Computed values

According to r2SCAN, orthorhombic yttrium barium cuprate has a vibrational contribution to the free energy at 50 K of 50 meV/atom, a vibrational contribution to the free energy at 100 K of 48 meV/atom, a vibrational contribution to the free energy at 200 K of 35 meV/atom, a vibrational contribution to the free energy at 298 K of 14 meV/atom, a vibrational contribution to the free energy at 600 K of -90 meV/atom and a vibrational contribution to the free energy at 1000 K of -286 meV/atom.
According to r2SCAN+rVV10, Pt3MnO8 (R-3m) (temp. 600 K) has a 50% thermal conductivity accumulation frequency of 86 cm⁻¹ and a 90% thermal conductivity accumulation frequency of 184 cm⁻¹.
According to r2SCAN, Ni7Re (Fm-3m) has a density of states N(E) averaged over approximately EF ± 0.2 eV of 1.194 states/eV per atom, a spin polarization around the Fermi energy of -24.25 % and a largest single-site spin moment (m_max) of 0.889 μ_B.
According to r2SCAN, with independent particles, Pt9MnLi2 (P4/mmm) has a film extinction coefficient at 248 nm of 2.20 and a n_film(248 nm) of 1.08.